Simulation summary

Crystal & Symmetry & System & Theory & Remark & Result \\
\hline
MgGa2SnN4 & Pmm2 & - & DFT (LDA) & doubtful & one-third of the trace of the high-frequency dielectric tensor 6.560; direction-averaged n(0) 2.561 \\
In$_2$MgSiN$_4$ & I-42m & - & RPA@r²SCAN & - & heat of formation -0.6 eV atom⁻¹ \\
hexagonal NbN(10-10)/CaS(100) junction & - & - & r²SCAN+rVV10 & - & minimum distance across the interface d$_{min}$ 2.99 Å; dipole-induced potential shift at the interface 0.54 eV \\
Ni$_2$ScP$_2$(100) surface & I4/mmm & slab thickness = 7.4 Å & r²SCAN+rVV10 & - & specific surface energy 1.9 J/m2 \\